{"compound": "barium cadmium bismuth hydride BaCdBiH", "space_group": "#129", "method": "PBEsol", "volume of the conventional unit cell (Z = 2) [Å³]": 200.2, "volume per atom [Å³]": 25.03}
{"compound": "Ba2GeS3", "space_group": "#15", "method": "r2SCAN", "volume of the conventional unit cell (24 atoms) [Å³]": 711.2}
{"compound": "intermetallic Nb4V3Mn11", "space_group": "#164", "method": "r2SCAN", "volume of the conventional unit cell [Å³]": 251.1, "number of atoms in the cell": 18, "volume per atom [Å³]": 13.95}
{"compound": "Cu6SnSi", "space_group": "Pmm2", "method": "PET-OMAD-S (machine-learned potential)", "volume of the conventional unit cell [Å³]": 101.5, "number of formula units Z": 1, "volume per atom [Å³]": 12.69}
{"compound": "intermetallic Y4Ni3Bi8", "space_group": "#115", "method": "r2SCAN+rVV10", "volume of the conventional unit cell (15 atoms) [Å³]": 376.1}
{"compound": "calcium cobalt silicide Ca2CoSi", "space_group": "#160", "method": "r2SCAN+rVV10", "volume of the conventional unit cell (hexagonal axes, 12 atoms) [Å³]": 307.3}
{"compound": "CaZn3O4", "space_group": "Pmm2", "method": "MACE-MPA-0+D3(BJ) (machine-learned potential)", "volume of the conventional unit cell (Z = 1) [Å³]": 106.2}
{"compound": "PdInAu2Sn2", "space_group": "R3m", "method": "HSE06", "volume of the conventional unit cell (hexagonal axes) [Å³]": 405.8, "number of formula units Z": 3, "volume per atom [Å³]": 22.55}